- MoRe₄Al₅ (space group P4/n, No. 85): PBE volume of the unit cell (Z = 2) 291.2 Å³, volume per atom 14.56 Å³
- Y₃Pt₂CuAl₃ (space group P6̄2m, No. 189): r2SCAN conventional cell volume (9 atoms) 174.8 Å³, volume per atom 19.43 Å³
- HfTiInAl (space group I4/mmm, No. 139): HSE06 cell volume V 301.3 Å³, number of formula units Z 4
- SbTeSe₄ (space group P2/m, No. 10): r2SCAN+rVV10 unit cell volume (6 atoms) 162.1 Å³
- Li₃VTe₄ (space group Pm3̄m, No. 221): PET-OMat-S (machine-learned potential) cell volume V 213.3 Å³, number of atoms in the cell 8
- zinc gallate (space group Imma, No. 74): r2SCAN unit cell volume 287.3 Å³, number of formula units Z 4
- fluorite-type tin dioxide: r2SCAN cell volume (Z = 4) 130.7 Å³, volume per atom 10.89 Å³
- LuY₂O₄I (space group Amm2, No. 38): HSE06 volume of the conventional unit cell 558.4 Å³, number of formula units Z 4
- niobium pentoxide (space group C2/m, No. 12): r2SCAN (remark: doubtful: a label or description may not fit the structure that was computed) cell volume 241.1 Å³, number of atoms in the cell 14
- NiCuAl₂Si₂ (space group P4̄m2, No. 115): r2SCAN conventional cell volume 84.60 Å³, number of formula units Z 1
- Rb3Ce2CdS6 (space group C2/m): r2SCAN+rVV10 conventional cell volume 666.2 Å³, number of formula units Z 2
- germanium monosulfide (space group P2₁/m, No. 11): r2SCAN+rVV10 unit-cell volume (Z = 2) 86.24 Å³
- NdAu₂Ge₂ (space group I4/mmm, No. 139): r2SCAN volume of the conventional unit cell 203.7 Å³, number of formula units Z 2
- vanadium phosphide (space group Pnma, No. 62): HSE06 unit cell volume 103.2 Å³, number of atoms in the cell 8
- Li7Au2 (space group P-31m): BEEF-vdW unit cell volume 154.6 Å³, number of atoms in the cell 9
- SiSbTe₃ (space group R3̄, No. 148): HSE06+D3 volume of the conventional unit cell (hexagonal axes) 971.6 Å³, number of formula units Z 6
- Lu₄Se₃O₄ (space group Amm2, No. 38): PBEsol0 unit-cell volume (Z = 2) 365.9 Å³
- Ni4In6BiSb (space group Amm2): r2SCAN volume of the unit cell 453.6 Å³, number of formula units Z 2
- RaNiBr₆ (space group R3̄m, No. 166): SOGGA unit cell volume (hexagonal axes, Z = 3) 658.7 Å³, volume per atom 27.45 Å³
- ferroelectric orthorhombic hafnium oxide: PET-OMat-S+D3(BJ) (machine-learned potential) conventional cell volume 132.8 Å³, number of atoms in the cell 12
- InAl₂C (space group C2/m, No. 12): vdW-DF2 volume of the unit cell 138.2 Å³, number of formula units Z 2
- LaBi3S8 (space group Cm): vdW-DF-cx unit cell volume 569.5 Å³, number of formula units Z 2, volume per atom 23.73 Å³
- Sc₂Ta₂C₃N (space group I4/mmm, No. 139): r2SCAN volume of the unit cell (Z = 2) 181.3 Å³, volume per atom 11.33 Å³
- Rh7Zn (space group Fm-3m): r2SCAN volume of the conventional unit cell (Z = 4) 439.0 Å³